DFT results

Compound & Space group & System & Method & Separation between the conduction band edge and the lowest unoccupied d level in G₀W₀ starting from HSE06 [eV] \\
\hline
VPtO4 & Cmmm & start: HSE06 & spin-polarised G₀W₀@HSE06 & 0.00 \\